compound	space group	system	method	remark	result
FePt2Cu	P4/mmm	-	SOGGA	-	near-Fermi-level density of states (DOS, window half-width ≈ 0.2 eV) 0.629 states/eV per atom; mean magnitude of the group velocity on the Fermi surface 5.128 10⁵ m/s; spin polarisation near the Fermi level -16.67 %; maximum site-projected spin moment 2.881 μ_B
Ba3La2PuTe6	No. 12	-	r2SCAN+rVV10	-	calculated band gap with SOC 0.00 eV
NSn2Sr2	No. 11	-	r2SCAN+rVV10	-	average Bader charge of Sr 1.40 e; average Bader charge of Sn -0.52 e; average Bader charge of N -1.76 e
Li2Ta2Ir2GaAl	P-4m2	-	r2SCAN meta-GGA	-	occupation n_4p per Ga atom 2.7; Ga 4p-band center vs. VBM (occupied states) -3.10 eV; occupation n_3p per Al atom 2.6; Al 3p-band center vs. VBM (occupied states) -3.00 eV
Ag2CdPbTe4	No. 121	-	DFT-LDA	doubtful: it includes the strain energy of another functional's geometry	formation energy per atom -0.06 eV atom⁻¹
K3LiS6U2	No. 12	-	r2SCAN+rVV10	-	shortest U–S bond length 2.71 Å; shortest Li–S bond length 2.82 Å; shortest K–S bond length 3.11 Å
Co2MgO8V2	No. 12	T/K = 300	r2SCAN+U	-	phonon thermal conductivity (κ_ph) 7.2 W/m·K; lattice thermal conductivity κ_l in the absence of isotopic disorder 7.2 W/m·K; lattice thermal conductivity κ_L for 100 nm grains 4.9 W/m·K; lattice thermal diffusivity 2.6 mm²/s; isochoric heat capacity Cv 2.78 MJ/(m³ K); mode-heat-capacity-weighted average anharmonic linewidth as a percentage of frequency 1.9
Bi2La3Te	No. 71	(100) face, film thickness 9.2 Å	r2SCAN meta-GGA	-	average nearest-neighbour interatomic distance 3.214 Å; slab thickness d between the centres of the outermost atoms 7.307 Å; smallest interatomic separation 3.137 Å
Ag5F8In	No. 82	-	r2SCAN meta-GGA	-	ab-plane hole mass 3.3 m0
Ag2Al2Ca	No. 129	-	r2SCAN meta-GGA	-	optical dielectric constant (real part, 633 nm) -13; imaginary part of the relative permittivity at 633 nm 13
Cl6GeHoTl	No. 149	-	r2SCAN+rVV10	-	formation energy per atom -1.77 eV atom⁻¹
BiCaO6Pu	No. 163	-	HSE06 hybrid DFT	-	calculated lowest direct bandgap 2.70 eV
KTeF5	Pbcm	-	r2SCAN meta-GGA	-	formation energy per atom -2.58 eV atom⁻¹
CuLu2O6Sc	No. 2	-	HSE06 hybrid DFT	-	calculated lowest direct band-gap energy E_dir 2.286 eV; median of the optical transition energies 8.345 eV
Mg2O7Te2	No. 8	hydrogen at an interstitial site (H_i)	HSE06 hybrid DFT	-	(+/-) defect level above the top of the valence band 3.06 eV; (+/-) defect level below the bottom of the conduction band 1.43 eV
Ca2O3V	No. 12	-	r2SCAN+U	-	site magnetic moment (max.) 2.25 μ_B; μ_0M 0.00 T; ferromagnetic stabilization energy relative to the lowest competing magnetic order -89 meV per magnetic atom